At the r²SCAN with HSE06 band edges level, Cu on Zn's site in Cu2ZnSnSe4 (I-42m) (in the growth that favours it most) shows a formation energy at the VBM for charge state 0 of 0.52 eV and a formation energy at the VBM for charge state -1 of 0.56 eV.
At the r²SCAN+rVV10 with HSE06 band edges level, Te vacancy in AgInTeSe (Cc) (in the growth that favours it most) shows a formation energy at the VBM for charge state +2 of 1.54 eV, a formation energy at the VBM for charge state +1 of 2.31 eV, a formation energy at the VBM for charge state 0 of 1.72 eV, a formation energy at the VBM for charge state -1 of 3.00 eV and a formation energy at the VBM for charge state -2 of 3.85 eV.
According to r²SCAN with HSE06 band edges, a vacant Ge site (VGe) in yavapaiite-type BaGe(PO4)2 (optimal growth conditions for forming the defect) has a formation energy at the VBM for charge state +2 of 6.21 eV, a formation energy at the VBM for charge state 0 of 8.62 eV, a formation energy at the VBM for charge state -2 of 12.87 eV, a formation energy at the VBM for charge state -3 of 14.98 eV and a formation energy at the VBM for charge state -4 of 19.28 eV.
At the r²SCAN with HSE06 band edges level, an interstitial H atom (H_i) in Zn2GeSiN4 (P2_1) (optimal growth conditions for forming the defect) shows a formation energy at the VBM for charge state +1 of -0.58 eV and a formation energy at the VBM for charge state -1 of 6.10 eV.
According to r²SCAN with HSE06 band edges, F on O's site in corundum-type In2O3 (R-3c) (in the growth that favours it most) (remark: Its formation energy is below zero at every Fermi level, so either the crystal takes up this defect in bulk, or a competing phase that would limit it isn't listed) has a formation energy at the VBM for charge state +1 of -2.87 eV and a formation energy at the VBM for charge state 0 of -0.14 eV.
At the r²SCAN with HSE06 band edges level, Al replacing Ti (AlTi) in BT4 (BaTi4O9) (Pmmn) (4e position (0.25, 0.54, 0.69), grown under conditions most conducive to this defect) (remark: further charges may be stable) shows a formation energy at the VBM for charge state +2 of -0.97 eV and a formation energy at the VBM for charge state -1 of 2.78 eV.
At the r²SCAN with HSE06 band edges level, Ba replacing K (BaK) in potassium calcium trifluoride (KCaF3) (Pnma) (optimal growth conditions for forming the defect) (remark: further charges may be stable) shows a formation energy at the VBM for charge state +1 of -6.87 eV and a formation energy at the VBM for charge state -1 of 11.00 eV.
According to r²SCAN with HSE06 band edges, Ta replacing Zn (TaZn) in IGZO (ZnInGaO4) (R3m) (optimal growth conditions for forming the defect) (remark: further charges may be stable) has a formation energy at the VBM for charge state +3 of -6.75 eV.
At the r²SCAN with HSE06 band edges level, N replacing O (NO) in diantimony trioxide (Sb2O3) (Pccn) (8e position (0.15, 0.06, 0.86), grown under conditions most conducive to this defect) shows a formation energy at the VBM for charge state +1 of 2.16 eV, a formation energy at the VBM for charge state 0 of 2.75 eV and a formation energy at the VBM for charge state -1 of 3.44 eV.
At the r²SCAN with HSE06 band edges level, a vacant Ti site (VTi) in PZT 20/80 (Pb5ZrTi4O15) (Cmm2) (4e position (0, 0.3, 0.45), grown under conditions most conducive to this defect) (remark: further charges may be stable) shows a formation energy at the VBM for charge state +1 of 4.52 eV, a formation energy at the VBM for charge state 0 of 4.87 eV, a formation energy at the VBM for charge state -1 of 5.43 eV, a formation energy at the VBM for charge state -2 of 6.45 eV and a formation energy at the VBM for charge state -4 of 7.10 eV.
At the r²SCAN with HSE06 band edges level, Dy replacing Hf (DyHf) in hafnium oxysulfide (HfOS) (P2_13) (optimal growth conditions for forming the defect) (remark: further charges may be stable) shows a formation energy at the VBM for charge state 0 of 1.98 eV and a formation energy at the VBM for charge state -1 of 2.27 eV.
According to r²SCAN with HSE06 band edges, In on Cd's site in MgCdO2 (R-3m) (in the growth that favours it most) has a formation energy at the VBM for charge state +1 of -2.38 eV and a formation energy at the VBM for charge state 0 of 0.54 eV.
At the r²SCAN with HSE06 band edges level, antisite Se on the Ga sublattice (SeGa) in Ga2GeSe (I-42d) (optimal growth conditions for forming the defect) shows a formation energy at the VBM for charge state +3 of 3.37 eV, a formation energy at the VBM for charge state +2 of 2.87 eV, a formation energy at the VBM for charge state +1 of 2.55 eV, a formation energy at the VBM for charge state 0 of 2.73 eV and a formation energy at the VBM for charge state -1 of 3.25 eV.
At the r²SCAN with HSE06 band edges level, Mg replacing Al (MgAl) in Ba3Al(BO3)3 (R-3) (3a site at x = 0, y = 0, z = 0, growth conditions giving the lowest defect formation energy) (remark: further charges may be stable) shows a formation energy at the VBM for charge state +1 of 1.90 eV, a formation energy at the VBM for charge state 0 of 1.10 eV and a formation energy at the VBM for charge state -1 of 2.33 eV.
According to r²SCAN with HSE06 band edges, a Zr interstitial (Zr_i) in tetragonal zirconium oxide (optimal growth conditions for forming the defect) (remark: further charges may be stable) has a formation energy at the VBM for charge state +4 of -11.91 eV, a formation energy at the VBM for charge state +3 of -8.20 eV, a formation energy at the VBM for charge state +2 of -4.48 eV, a formation energy at the VBM for charge state +1 of -0.45 eV and a formation energy at the VBM for charge state 0 of 3.71 eV.
At the r²SCAN with HSE06 band edges level, O replacing N (ON) in indium gallium nitride In3GaN4 (Cm) (Wyckoff position 2a at (0.43, 0, 0.1), chemical potentials set by the host's decomposition phases) (remark: further charges may be stable; Its formation energy is below zero at every Fermi level, so either the crystal takes up this defect in bulk, or a competing phase that would limit it isn't listed) shows a formation energy at the VBM for charge state +1 of -1.48 eV and a formation energy at the VBM for charge state 0 of -0.47 eV.
At the r²SCAN+rVV10 with HSE06 band edges level, Sn replacing Sb (SnSb) in LaSbS2Br2 (P2_1/c) (4e position (0.23, 0.66, 0.95), grown under conditions most conducive to this defect) (remark: further charges may be stable) shows a formation energy at the VBM for charge state +1 of -0.14 eV and a formation energy at the VBM for charge state -1 of 1.78 eV.
According to r²SCAN with HSE06 band edges, F replacing O (FO) in rubidium zirconium phosphate (RbZr2(PO4)3) (R-3c) (36f site at (0.05, 0.21, 0.2), most favorable growth conditions for the defect) has a formation energy at the VBM for charge state +1 of -2.64 eV, a formation energy at the VBM for charge state 0 of 2.18 eV and a formation energy at the VBM for charge state -1 of 5.90 eV.
At the r²SCAN+rVV10 with HSE06 band edges level, S vacancy in Cs3AsS4 (Pnma) (site 4c at 0.21 0.25 0.75, in the growth that favours it most) (remark: further charges may be stable; From another starting structure this defect rearranged the whole cell, so a lower form exists, its energies are upper limits, and its levels may be wrong) shows a formation energy at the VBM for charge state +2 of -0.98 eV, a formation energy at the VBM for charge state +1 of -0.80 eV and a formation energy at the VBM for charge state 0 of 0.18 eV.
According to r²SCAN+rVV10 with HSE06 band edges, P replacing Si (PSi) in Ba2SiSe4 (P2_1/m) (optimal growth conditions for forming the defect) (remark: further charges may be stable) has a formation energy at the VBM for charge state +1 of -0.74 eV, a formation energy at the VBM for charge state 0 of 1.04 eV and a formation energy at the VBM for charge state -1 of 2.79 eV.
At the r²SCAN with HSE06 band edges level, Rh on Zn's site in ZnRh2O4 (Fd-3m) (in the growth that favours it most) shows a formation energy at the VBM for charge state 0 of 1.24 eV, a formation energy at the VBM for charge state -1 of 3.55 eV and a formation energy at the VBM for charge state -3 of 9.63 eV.
At the r²SCAN with HSE06 band edges level, Pb replacing Bi (Pb_Bi) in bismuth vanadium oxide Bi4V2O11 (P-1) (2i site at (0.26, 0.09, 0.35), under the growth conditions most favorable for the defect) shows a formation energy at the VBM for charge state 0 of 2.00 eV and a formation energy at the VBM for charge state -1 of 2.87 eV.
According to r²SCAN+rVV10 with HSE06 band edges, a Hg interstitial (Hg_i) in mercury cadmium sulfide Hg3CdS4 (I-42m) (optimal growth conditions for forming the defect) (remark: further charges may be stable) has a formation energy at the VBM for charge state +2 of -0.18 eV, a formation energy at the VBM for charge state +1 of 0.63 eV and a formation energy at the VBM for charge state 0 of 1.45 eV.
According to r²SCAN with HSE06 band edges, interstitial H in Ca5SeS4 (C2/m) (in the growth that favours it most) has a formation energy at the VBM for charge state +1 of 0.29 eV and a formation energy at the VBM for charge state -1 of 4.26 eV.
According to r²SCAN with HSE06 band edges, a vacant O site (VO) in Ba2ZnSi2O7 (C2/c) (8f site at (0.2, 0.16, 0.76), most favorable growth conditions for the defect) (remark: further charges may be stable) has a formation energy at the VBM for charge state 0 of 1.83 eV.
According to r²SCAN with HSE06 band edges, antisite Ta on the Y sublattice (TaY) in M'-type yttrium orthotantalate (optimal growth conditions for forming the defect) has a formation energy at the VBM for charge state -4 of 23.50 eV.
At the r²SCAN with HSE06 band edges level, N on Te's site in BeTe (F-43m) (in the growth that favours it most) shows a formation energy at the VBM for charge state 0 of 3.22 eV and a formation energy at the VBM for charge state -1 of 3.35 eV.
According to r²SCAN with HSE06 band edges, F replacing O (FO) in lutetium tungsten oxide Lu2WO6 (P2_12_12_1) (4a site at x = 0.09, y = 0.84, z = 0.03, growth conditions giving the lowest defect formation energy) (remark: further charges may be stable) has a formation energy at the VBM for charge state +1 of -3.08 eV, a formation energy at the VBM for charge state 0 of 0.96 eV and a formation energy at the VBM for charge state -1 of 6.73 eV.
At the r²SCAN with HSE06 band edges level, interstitial H in Sr2ZnPdO5 (Cmc21) (in equilibrium with the phases into which the crystal would decompose) shows a formation energy at the VBM for charge state +1 of -0.56 eV and a formation energy at the VBM for charge state -1 of 2.48 eV.
At the r²SCAN with HSE06 band edges level, interstitial H in Ag2CdO4 (I41/a) (in equilibrium with the phases into which the crystal would decompose) (remark: further charges may be stable) shows a formation energy at the VBM for charge state +1 of -0.79 eV.
According to r²SCAN with HSE06 band edges, Li on Zn's site in RbZn4(BO3)3 (P2/c) (site 4g at 0.49 0.15 0.12, in the growth that favours it most) (remark: further charges may be stable) has a formation energy at the VBM for charge state 0 of 1.02 eV and a formation energy at the VBM for charge state -1 of 2.55 eV.
According to r²SCAN with HSE06 band edges, a vacant Ti site (VTi) in titanium platinum tin silicide Ti2Pt2SnSi (Pm) (Wyckoff site 1b, x = 0.63, y = 0.5, z = 0.88, growth conditions minimizing the defect formation energy) has a formation energy at the VBM for charge state -4 of 4.94 eV.